formula; symmetry; theory; result
B3 beryllium selenide; -; PBEsol; "volume of the conventional unit cell (Z = 4) 135.4 Å³; volume per atom 16.92 Å³"
Fe2Ir; Cmcm; r2SCAN; "unit cell volume 156.5 Å³; number of atoms in the cell 12"
Zr₂Ag₂Tl₃Sn; Fmmm; r2SCAN; "cell volume V 693.4 Å³; number of atoms in the cell 32"
Hg4Se3S; P-43m; Stillinger-Weber (force field); "volume of the unit cell 218.8 Å³; number of formula units Z 1"
InGa₂AlO₆; P1; PBE0; "unit cell volume 206.7 Å³; number of atoms in the cell 20; volume per atom 10.33 Å³"
Yb2Se3; Fddd; r²SCAN+rVV10; conventional cell volume (Z = 16) 2198 Å³
Ti₃S₂Se₄; P-3m1; optB88-vdW; "cell volume 189.7 Å³; number of formula units Z 1"
Mo₂W₅; R-3m; LDA; "volume of the unit cell (hexagonal axes) 321.7 Å³; number of formula units Z 3"